{"formula": "γ-MoC", "sg": "P-6m2", "xc": "GGA-PBE", "volume of the conventional unit cell (2 atoms) [Å³]": 20.77}
{"formula": "indium bromide InBr", "sg": "Cmcm", "xc": "GGA-PBEsol", "volume of the conventional unit cell (8 atoms) [Å³]": 241.9}
{"formula": "Rb2LiI3Br6", "sg": "C2/m", "xc": "PBEsol+D3(BJ)", "remark": "doubtful: it relaxed to a cell whose proportions differ from the given one's by over 8%", "volume of the conventional unit cell [Å³]": 784.5, "number of formula units Z": 2}
{"formula": "TiCuAl", "sg": "Cmcm", "xc": "r²SCAN", "volume of the conventional unit cell [Å³]": 171.8, "number of formula units Z": 4}
{"formula": "RbLiPdF6", "sg": "P312", "xc": "GGA-PBEsol", "volume of the conventional unit cell [Å³]": 146.3, "number of atoms in the cell": 9}
{"formula": "CaAsP2", "sg": "P-1", "xc": "r²SCAN", "volume of the conventional unit cell (8 atoms) [Å³]": 170.3}
{"formula": "TiNb4In intermetallic", "sg": "Cm", "xc": "r²SCAN", "volume of the conventional unit cell [Å³]": 221.0, "number of formula units Z": 2}
{"formula": "Cu2AlBSe4", "sg": "I-4", "xc": "PET-OMat-S (machine-learned potential)", "volume of the conventional unit cell [Å³]": 314.7, "number of formula units Z": 2}